{"compound": "stillwellite-type SrBAsO5", "system": "conduction electrons", "method": "HSE06+SOC", "highest power factor over relaxation time (300 K) [×10¹⁰ W/(m K² s)]": 2.9, "highest power factor over relaxation time (600 K) [×10¹⁰ W/(m K² s)]": 8.0, "highest power factor over relaxation time (900 K) [×10¹⁰ W/(m K² s)]": 14}